Simulation summary

Formula	Space group	System	Functional	Remark	Result
Cm6TeO12	No. 148	-	r2SCAN meta-GGA	-	hole mass (in the ab plane) 10 m_e; hole mass (along c) 16 m_e
CsMgPO4	P21/c	-	r2SCAN meta-GGA	-	rms displacement at 298 K (P, a) 0.094 Å; rms displacement at 298 K (P, b) 0.106 Å; rms displacement at 298 K (P, c) 0.100 Å; rms displacement at 298 K (O, a) 0.140 Å; rms displacement at 298 K (O, b) 0.156 Å; rms displacement at 298 K (O, c) 0.163 Å
wurtz-kesterite Li2ZnSnS4(010) slab	-	-	r2SCAN+rVV10	-	surface energy 0.46 J/m2
ordered Zr0.75Ti0.25As(11-20) slab	No. 156	7.5 Å thick film	r2SCAN+SOC	-	work function 4.12 eV
Ba3InSb3	Pnma	-	r2SCAN+rVV10	-	mean electron effective mass 0.31 m_e
Ca2Co3Au	R-3m	-	PBEsol+DMFT	-	largest lasting moment of a d shell in the paramagnet 0.949 μB; largest instantaneous moment of a d shell 1.594 μB; mass enhancement of the quasiparticles 3.370
LiInS2	No. 115	-	HSE06 hybrid DFT	-	formation energy -1.06 eV/atom
BiInS	Pnma	-	r2SCAN+rVV10	-	shear modulus 17.9 GPa; Young's modulus 45.1 GPa; Poisson ratio 0.26; density 6.84 g/cm³; hydrostatic bulk modulus 28.9 GPa; universal anisotropy index 1.3
RuAuAl2	No. 65	Mössbauer hyperfine parameters of 99Ru	r2SCAN meta-GGA	-	isomer shift against Ru metal (Ru) -0.55 mm/s; quadrupole coupling (Ru) -0.27 mm/s; field gradient Vzz (Ru) -3.51 ×10²¹ V/m²; field gradient's asymmetry (Ru) 0.71
chalcopyrite BeSnAs2	No. 122	hole-type charge carriers	HSE06 with spin–orbit coupling	-	Seebeck coefficient at 900 K (doping 1e+18 per cm³) 600 μV/K; Seebeck coefficient at 900 K (doping 1e+19 per cm³) 405 μV/K; Seebeck coefficient at 900 K (doping 1e+20 per cm³) 224 μV/K; Seebeck coefficient at 900 K (doping 1e+21 per cm³) 95 μV/K
La2Rh4FeAs3	No. 115	-	rMGGAC	-	calculated band gap 0.00 eV
Na2CaGe6O14	No. 5	-	HSE06 hybrid DFT	-	calculated least direct gap 4.99 eV; calculated band gap with spin-orbit coupling 4.77 eV
Zn2In3	No. 194	-	r2SCAN meta-GGA	-	permittivity at 633 nm (ε1) -34; permittivity at 633 nm (ε2) 22
CsCeReN4	No. 11	-	r2SCAN meta-GGA	-	electron density of states mass 24 m_e; effective density of conduction states at 300 K 2.9e+21 per cm³; distance to the next conduction band 0.00 eV; hole mass 4.6 m_e; hole density of states mass 6.0 m_e; effective density of valence states at 300 K 3.7e+20 per cm³
Na2AsPS4	No. 1	-	B1WC	doubtful: it includes the strain energy of another functional's geometry	energy of mixing from NaAsS2 and NaPS2 in the Cc structure -0.525 meV/atom
film of Mg2NF(001) on MoSe2(0001)	-	-	r2SCAN+rVV10 with HSE06 band edges	-	valence offset (film less substrate) 0.169 eV; conduction offset (film less substrate) 2.44 eV